Simulation summary

At the r²SCAN+rVV10 with HSE06 band edges level, the GaAs (110) (F-43m)/WS2 (0001) (P63/mmc) heterojunction shows a valence band offset ΔE_v (positive if lower in WS2) of 0.27 eV and a conduction band offset ΔE_c (positive if lower in WS2) of 0.08 eV.
At the r²SCAN+rVV10 level, the GaAs (110) (F-43m)/Si (110) (Fd-3m) heterojunction, lattice match 3 (remark: this method missed its lab check) shows a valence band offset ΔE_v (positive if lower in Si) of -0.01 eV and a conduction band offset ΔE_c (positive if lower in Si) of 0.16 eV. In the lab, the interface of Si with GaAs shows a valence band offset of 0.05 eV (Si's edge is the higher, (110) face, amorphous Si on GaAs(110), photoemission) and a conduction band offset of 0.19 eV (GaAs's edge is the higher, (110) face, amorphous Si on GaAs(110), photoemission).